Calculated properties

shandite-type In2Ni3Se2
functional: DFT (r2SCAN)
cell volume per atom: 17.1 A^3/atom

stannite Cu2ZnGeSe4 (I-42m)
functional: DFT (r2SCAN)
pressure shift rate of the highest-frequency vibrational mode: 4.9 cm-1/GPa
γi of the highest-frequency mode: 1.26
smallest Gruneisen parameter of phonon modes at 50 cm-1 and above: -1.5
B0: 68 GPa

Ba2Zn3Ga5 (Ibam)
functional: DFT (r2SCAN)
spectral extent of optical hyperbolicity: 0.00 eV
mean imaginary part of the interband dielectric function from 800 to 2500 nm: 28

KCeP2S6 (P21/c)
functional: DFT (r2SCAN)
E_hull: 0.0 meV/atom
cohesive energy: 4.10 eV per atom
calculated density: 2.93 g cm⁻³

monoclinic Bi2Si2O7 (No. 12)
functional: GW (G0W0 from r2SCAN)
calculated band gap: 4.21 eV

tetragonal Pd5Y2Ge2 (No. 123)
functional: DFT (r2SCAN)
cell volume per atom: 17.7 A^3/atom

Ba8Hf3Sb4O24 (I4/mmm)
functional: r2SCAN shifted to the HSE06 gap
static refractive index n(0): 1.96
electronic part of the relative permittivity (εel): 3.85
n at 589 nm: 1.99
Δn (long-wavelength limit): 0.003
birefringence (λ = 589 nm): 0.003
Vd: 45

monoclinic PdRh3La6 (No. 11)
functional: DFT (r2SCAN)
electronic density of states at the Fermi level N(EF): 0.76 per eV per atom

C12H10MgO5S (C2/c)
functional: r2SCAN+rVV10
CBM effective mass: 3.40 m0

TbIr2Si2 (P4/nmm)
functional: DFT (r2SCAN)
ωp: 4.11 eV
square root of the mean-square Fermi velocity: 4.96 ×10⁵ m/s
λ × ρ0: 15.6 ×10⁻¹⁶ Ω m²
ħω_p,min: 2.32 eV
largest principal value of ωp: 4.76 eV
ρλ product along the best axis: 12.0 ×10⁻¹⁶ Ω m²

monoclinic Sr3OSe2 (No. 15)
functional: r2SCAN+rVV10
ΔHf: -2.50 eV per atom

trigonal BiAl2InSb2 (No. 156)
functional: r2SCAN+rVV10
modulus of rigidity: 26 GPa
E: 66 GPa

rhombohedral HfSc2MnS6 (No. 146), for T = 300 K
functional: DFT (r2SCAN)
lattice contribution to the thermal conductivity: 2.6 W m-1 K-1
isotope-pure lattice thermal conductivity (LTC): 2.6 W m-1 K-1
lattice thermal conductivity κL for 100 nm grains: 1.8 W m-1 K-1
thermal diffusivity due to phonons: 1.4 mm²/s
isochoric heat capacity per unit volume: 1.81 MJ/(m³ K)
heat-capacity-weighted mean anharmonic linewidth relative to frequency (%): 2.7

triclinic C26H28CdN4O8 (No. 2)
functional: r2SCAN+rVV10
effective mass mn* for electrons 8° away from the a axis: 11 m0
me* at 9° from the ab-plane normal: 43 m0

monoclinic SnTiTlCl6 (No. 15)
functional: r2SCAN+U+rVV10 shifted to the HSE06 gap
static refractive index n(0): 1.98
electronic part of the relative permittivity (εel): 3.92
n at 589 nm: 2.07
Δn (long-wavelength limit): 0.155
birefringence (λ = 589 nm): 0.210
direct-transition absorption onset at α = 1 × 10⁴ cm⁻¹: 2.68 eV

Na2MnAuBr6 (P1)
functional: r2SCAN+U+rVV10
mean Na Bader volume: 9.8 Å^3
mean Mn Bader volume: 11.4 Å^3
mean Au Bader volume: 28.2 Å^3
mean Br Bader volume: 36.2 Å^3

orthorhombic Bi2CaBa3O9 (No. 71)
functional: DFT (r2SCAN)
E_hull: 0.0 meV/atom
cohesive energy: 4.80 eV per atom
calculated density: 7.09 g cm⁻³
E_form (SOC): -2.180 eV per atom

Cu6TaNbSe8 (F-43m)
functional: DFT (r2SCAN)
electronic part of the relative permittivity (εel): 6.75
phonon contribution to the static permittivity: 0.26
refraction index: 2.60
refractive index anisotropy (Δn): 0.000
reflectance R (hν < Eg): 0.197
αel: 57.1 Å³ per formula unit

monoclinic Mo2Cu3O10 (No. 14)
functional: hybrid DFT (HSE06)
largest sphere-integrated Cu moment magnitude: 0.49 μB

triclinic V2Si4O11 (No. 2)
functional: r2SCAN+U
B0: 93 GPa

orthorhombic AlZn2NSe2 (No. 36)
functional: SevenNet-0+D3(BJ) (machine-learned potential)
cell volume per atom: 18.0 A^3/atom

rhombohedral GaNi6Ca3B2 (No. 166)
functional: DFT (r2SCAN)
Ca 3d PDOS at EF (states/eV/Ca atom): 0.28
Ni 3d PDOS at EF (states/eV/Ni atom): 0.47
Ga 4s PDOS at EF (states/eV/Ga atom): 0.027
Ga 4p PDOS at EF (states/eV/Ga atom): 0.77
B 2p PDOS at EF (states/eV/B atom): 0.30

Ti12SnPb3 (Imm2)
functional: DFT (r2SCAN)
ΔHf: -0.18 eV per atom

orthorhombic Au4Sr3Si4 (No. 71)
functional: the bands' velocities (r2SCAN, with PBEsol's spin-orbit correction)
plasma energy ħω_p (r2SCAN): 3.74 eV

rhombohedral IrTi2N (No. 166)
functional: DFT (r2SCAN)
remark: metallic, and in good metals electrons carry most of the heat
electronic thermal conductivity κe at 300 K estimated using the Wiedemann-Franz law: 27 W m-1 K-1
ratio of bulk to shear moduli (K/G): 2.30
P-wave velocity VP: 6.28 km/s
speed of sound (transverse waves): 3.30 km/s
mean sound speed: 3.69 km/s
T_Debye: 475 K
minimum lattice contribution to the thermal conductivity: 1.3 W m-1 K-1

Ca3Rh(CN)3 (P63/m)
functional: r2SCAN+SOC
remark: The undoped crystal's own electrons and holes change the coefficient by 10 μV/K or more up to 10¹⁸ per cm³ at 600 K and up to 10¹⁹ at 900 K, and the second set's often at heavier doping and lower temperature too. Those values, of which some even have their sign reversed, hang on the gap, and on giving electrons and holes the same relaxation time. r2SCAN usually makes a gap too narrow. HSE06 gives these bands a gap of 1.29 eV
ni at 600 K: 1.1e+17 cm^-3
ni at 900 K: 2.8e+18 cm^-3

monoclinic Ti2Ga2La8O19 (No. 6)
functional: DFT (r2SCAN)
electron effective mass along the b axis: 1.8 m0
electron effective mass at 4° from the c axis: 3.7 m0
electron eff. mass (4° off the (100) normal): 4.8 m0

orthorhombic Au2Sc7S2 (No. 44)
functional: DFT (r2SCAN)
magnetization M: 0.22 Bohr magnetons per atom

tetragonal Ga2Ni4Ba (No. 136)
functional: DFT (r2SCAN)
Ba 5d PDOS at EF (states/eV/Ba atom): 0.30
Ni 3d PDOS at EF (states/eV/Ni atom): 0.51
Ga 4s PDOS at EF (states/eV/Ga atom): 0.043
Ga 4p PDOS at EF (states/eV/Ga atom): 0.32

film of LaMg(110) on rhombohedral LaAlO3(10-14)
functional: r2SCAN+rVV10
minimum interfacial distance: 2.09 angstrom
interfacial dipole energy: 0.09 eV

orthorhombic Ag4La3Si4 (No. 71)
functional: DFT (r2SCAN)
resistivity × MFP, worst axis: 41.5 ×10⁻¹⁶ Ω m²

stibioclaudetite (SbAsO3)
functional: r2SCAN+rVV10
E_hull: 0.0 meV/atom
cohesive energy: 4.27 eV per atom
calculated density: 5.12 g cm⁻³
E_form (SOC): -1.383 eV per atom